First-principles data

SrAlSiN3 (P21)
functional: HSE06+D3
conventional cell volume (Z = 2): 142.2 Å³

LaGa6Al (P4/mmm)
functional: r2SCAN+SOC
conventional cell volume (8 atoms): 159.7 Å³
volume per atom: 19.97 Å³

AuRbC₂ (P4/mmm)
functional: PET-OMat-S (machine-learned potential)
conventional cell volume: 111.3 Å³
number of atoms in the cell: 4

PdIrLaSb₂ (P4/nmm)
functional: PET-OMAD-S (machine-learned potential)
conventional cell volume: 219.7 Å³
number of formula units Z: 2
volume per atom: 21.97 Å³

ReMoW₂S₈ (Pm)
functional: rev-vdW-DF2
conventional cell volume (Z = 1): 220.9 Å³
volume per atom: 18.41 Å³

Fe₂MgKCl₈ (C2/m)
functional: r2SCAN+U+rVV10
conventional cell volume (24 atoms): 626.4 Å³
volume per atom: 26.10 Å³

half-Heusler CoTiAs
functional: PET-OMAD-S (machine-learned potential)
conventional cell volume (12 atoms): 170.3 Å³

NiAl2O5 (C2/m)
functional: r2SCAN+U
conventional cell volume: 311.7 Å³
number of atoms in the cell: 32

ZrPd8 (I4/mmm)
functional: DFT (r2SCAN)
conventional cell volume (Z = 2): 277.6 Å³
volume per atom: 15.42 Å³

Pd2Ga (Pnma)
functional: DFT (r2SCAN)
conventional cell volume (12 atoms): 175.2 Å³

Mn₃Mo₂CrFe₆ (Immm)
functional: DFT-PBEsol
conventional cell volume: 277.6 Å³
number of formula units Z: 2

CaLaCu2As2 (P-3m1)
functional: PET-OMat-S (machine-learned potential)
conventional cell volume: 125.9 Å³
number of formula units Z: 1

baddeleyite TiO₂
functional: SevenNet-0 (machine-learned potential)
conventional cell volume: 119.1 Å³
number of formula units Z: 4

half-Heusler MgNiSb (F-43m)
functional: r2SCAN+rVV10
conventional cell volume: 217.4 Å³
number of formula units Z: 4

TlRb₄O₃ (Cc)
functional: r2SCAN+rVV10
conventional cell volume (32 atoms): 799.4 Å³

Ru₂GdSi₂ (I4/mmm)
functional: hybrid DFT (HSE06)
conventional cell volume (10 atoms): 166.3 Å³
volume per atom: 16.63 Å³